formula & symmetry & theory & result \\
\hline
SnBa$_2$SbO$_6$ & P4/mmm, no. 123 & r2SCAN+rVV10 & volume of the conventional unit cell 145.3 Å³; number of formula units Z 1 \\
lithium aluminum disulfide & R-3m, no. 166 & r2SCAN+rVV10 & conventional cell volume (hexagonal axes, Z = 3) 188.6 Å³ \\
zinc-blende cobalt mononitride & - & DFT (r2SCAN) & unit cell volume (8 atoms) 75.14 Å³ \\
AlAuF$_6$ & R-3, no. 148 & DFT (r2SCAN) & unit cell volume (hexagonal axes) 289.8 Å³; number of formula units Z 3 \\
In$_3$AlBa$_2$O$_8$ & P3, no. 143 & DFT (PBEsol) & unit-cell volume (14 atoms) 249.6 Å³ \\
Ag$_3$Na$_3$K$_2$Se$_4$ & Cm, no. 8 & SevenNet-0 (machine-learned potential) & unit cell volume 704.0 Å³; number of atoms in the cell 24; volume per atom 29.33 Å³ \\
LiSe$_3$S$_5$ & P1, no. 1 & HSE06+D3(BJ) & cell volume (9 atoms) 188.1 Å³ \\
V$_2$AsF$_3$ & I4/mmm, no. 139 & r2SCAN+U & cell volume V 187.1 Å³; number of formula units Z 2; volume per atom 15.59 Å³ \\